First-principles data

| Crystal | Space group | Case | Method | Remark | Result | expt. |
|---|---|---|---|---|---|---|
| WYC2 | Pnma, No. 62 | - | r²SCAN | - | mean net atomic charge of Y from Bader analysis 1.82 e; mean net atomic charge of W from Bader analysis 1.60 e; mean net atomic charge of C from Bader analysis -1.71 e | - |
| In3ZnAu4Ba2 | P-4m2, No. 115 | - | r²SCAN | - | small-sphere absorption in water over the 400–700 nm range 24 μm²/μm³; small-sphere absorption in water over the 700–1350 nm range 4.8 μm²/μm³ | - |
| NbGe2 | I4/mmm, No. 139 | - | r²SCAN | - | average QTAIM atomic volume of Nb 14.7 Å³; average QTAIM atomic volume of Ge 17.1 Å³ | - |
| FeSc2SnO6 | P1 | at 300 K | r2SCAN+U | - | median mean free path of heat carriers 53 nm; median vg of heat-carrying phonons 3.5 km/s; thermal-conductivity-weighted median phonon lifetime 12 ps | - |
| Pt2NiTe4 | C2/m, No. 12 | - | r²SCAN | - | resistivity–mean free path product along the worst axis 23.4 ×10⁻¹⁶ Ω m² | - |
| SnNa2Se3 | P21/c, No. 14 | - | r2SCAN+rVV10 shifted to the HSE06 gap | - | calculated absorption threshold measured from the band-gap energy 0.09 eV; direct-transition absorption onset at α = 10 × 10⁴ cm⁻¹ 2.94 eV; direct absorption coefficient at 589 nm 0.00 per μm; ideal PCE at 0.5 μm absorber thickness (direct transitions only) 14.0 % | - |
| Sr2Ag4In3 | Cmce | - | r²SCAN | - | Fermi-level density of states 0.40 per eV per atom | - |
| KS3 | C2, No. 5 | - | B1WC | - | calculated lowest direct band-gap energy E_dir 2.780 eV | - |
| SrCaCoN2 | C2/m | - | r²SCAN | - | bulk/shear modulus ratio 2.00; speed of sound (longitudinal) 4.55 km/s; transverse speed of sound 2.49 km/s; vm 2.78 km/s; θD 321 K; minimum phonon thermal conductivity 0.80 W/(m·K) | - |
| B2 CsI | - | - | AM05 | - | compression modulus 10 GPa | bulk modulus 12.4 GPa (single crystal, 295 K, from single-crystal elastic constants) |
| Sn3ZnRu2Mg3 | P-62m, No. 189 | - | r²SCAN | - | plasma energy 3.65 eV; square root of the mean-square Fermi velocity 5.66 ×10⁵ m/s; ρ0λ product 22.5 ×10⁻¹⁶ Ω m²; smallest principal plasma frequency 3.35 eV; ωp,max 4.17 eV; product of bulk resistivity and mean free path (ρ0λ) along the optimal axis 18.5 ×10⁻¹⁶ Ω m² | - |
| K on top of AlP(110) | - | - | r2SCAN with HSE06 band edges | this method failed a lab check: a barrier's change between two contacts on one III–V crystal; this method failed a lab check: a barrier's change between two nitrides or other such compounds on Si or Ge | n-type Schottky barrier 0.406 eV; p-type Schottky barrier 1.85 eV | - |
| AlSiAsSe | P3m1, No. 156 | - | r²SCAN | - | r2SCAN gap without SOC 1.18 eV | - |
| L10 AlMn | - | dilute S impurity | r²SCAN | it replaces Al | ΔH_sol at saturation 2.83 eV; relaxation volume ΔV_rel 2.7 Å³ per solute atom | - |
| cubic BaNbO3(100)/spinel ZnRh2O4(100) | - | - | r2SCAN+rVV10 | this method failed a lab check: work of separation | work of separation per unit area 3.57 J/m² | - |
| cubic perovskite RbMgF3 | Pm-3m | - | r²SCAN | - | isotropic average of the static dielectric tensor 5.9; mean energy ⟨ħω⟩ of the polar phonon modes 52 meV; average phonon energy 31 meV | - |